According to PBEsol, InSb has a volume of the conventional unit cell (Z = 4) of 277.1 Å³.

At the PET-OMAD-S (machine-learned potential) level, GaAlSSe2 [Cc, no. 9] shows a unit cell volume of 469.6 Å³ and a number of atoms in the cell of 20.

According to r2SCAN, Ga8PAs7 [Cm] has a unit-cell volume of 722.7 Å³ and a number of atoms in the cell of 32.

At the BEEF-vdW level, YGaCl4 [C2/m, no. 12] shows a cell volume (12 atoms) of 381.3 Å³ and a volume per atom of 31.77 Å³.

According to r2SCAN, YRuB2 [Pnma, no. 62] has a unit-cell volume of 198.9 Å³, a number of atoms in the cell of 16 and a volume per atom of 12.43 Å³.

At the vdW-DF3-opt2 level, TlOCl [Pmmn, no. 59] shows a unit cell volume of 127.5 Å³ and a number of atoms in the cell of 6.

According to r2SCAN+rVV10, ZnNi3S4 [P3m1, no. 156] has a unit cell volume of 121.9 Å³, a number of atoms in the cell of 8 and a volume per atom of 15.24 Å³.

At the HSE03 level, Hf2MnO3 [P-62c, no. 190] shows a conventional cell volume of 146.2 Å³ and a number of formula units Z of 2.

According to r2SCAN+rVV10, AuScS2 [R-3m] has a unit cell volume (hexagonal axes) of 268.3 Å³ and a number of formula units Z of 3.

According to LDA, LaZnCd [P6_3/mmc, no. 194] has a volume of the unit cell of 139.0 Å³ and a number of atoms in the cell of 6.

At the HSEsol level, MoIrNi [P2_1/m, no. 11] shows a unit cell volume of 77.63 Å³ and a number of atoms in the cell of 6.

According to r2SCAN, Sr2ScAlS5 [Cmc2_1, no. 36] has a unit cell volume (Z = 4) of 824.0 Å³.

According to AM05, ThCr2Si2-type BaRh2As2 [I4/mmm, no. 139] has a volume of the unit cell (10 atoms) of 206.6 Å³.

At the LDA level, Rh3AgCu2Al2 [Pmmm, no. 47] shows a unit cell volume (8 atoms) of 103.3 Å³.

At the PBEsol level, Be2Hg4TeSe5 [Cm, no. 8] shows a unit cell volume of 597.4 Å³ and a number of formula units Z of 2.

At the PET-OMat-S (machine-learned potential) level, V5Fe [Cmmm, no. 65] shows a cell volume V (12 atoms) of 153.0 Å³.

At the PET-OMat-S (machine-learned potential) level, CsI3 [R-3m, no. 166] shows a volume of the unit cell (hexagonal axes) of 924.4 Å³ and a number of atoms in the cell of 12.

According to r2SCAN, Ca3Pd2Ga9 [Immm, no. 71] has a unit cell volume of 515.5 Å³ and a number of atoms in the cell of 28.

According to PET-OMAD-S (machine-learned potential), ordered Na0.75Li0.25BC [P-6m2, no. 187] has a cell volume of 109.6 Å³, a number of atoms in the cell of 12 and a volume per atom of 9.136 Å³.

According to SCAN+rVV10, Li3TaO4 [Pmma] has a conventional cell volume (16 atoms) of 158.4 Å³.

According to r2SCAN, Nb8Si [Cmcm, no. 63] has a unit cell volume (Z = 4) of 636.5 Å³.

According to r2SCAN, HfTiZnCu [P4mm] has a volume of the conventional unit cell (Z = 1) of 64.22 Å³.

According to r2SCAN, CaMgAu [P-62m] has a cell volume (Z = 3) of 211.8 Å³.

According to HSE06, K2AuCoO4 [Pm] has a cell volume of 150.3 Å³ and a number of atoms in the cell of 8.

At the r2SCAN+rVV10 level, Ra2Ba3Br10 [Amm2, no. 38] shows a volume of the conventional unit cell of 1035 Å³, a number of formula units Z of 2 and a volume per atom of 34.50 Å³.

At the r2SCAN level, NbTe4 [P4/mcc, no. 124] shows a unit cell volume of 302.2 Å³ and a number of formula units Z of 2.

At the PBEsol level, SnHg2STe2 [Imm2, no. 44] shows a volume of the conventional unit cell (12 atoms) of 312.2 Å³.

At the r2SCAN+U+rVV10 level, Cs2CoCl4 [Pnma] shows a unit-cell volume of 899.6 Å³ and a number of formula units Z of 4.

At the PET-MAD-S 1.6 (machine-learned potential) level, ZrPdCuIn [F-43m, no. 216] shows a unit-cell volume (16 atoms) of 273.6 Å³.

According to MACE-MPA-0 (machine-learned potential), NbMoN [P4/nmm] has a conventional cell volume of 74.45 Å³ and a number of formula units Z of 2.

At the r2SCAN+D3(BJ) level, C2Br4S2 [P21/c] shows a unit cell volume (Z = 2) of 404.3 Å³ and a volume per atom of 25.27 Å³.

At the PET-OMat-S (machine-learned potential) level, W2Mo2Ni [P1, no. 1] shows a unit cell volume of 75.62 Å³, a number of atoms in the cell of 5 and a volume per atom of 15.12 Å³.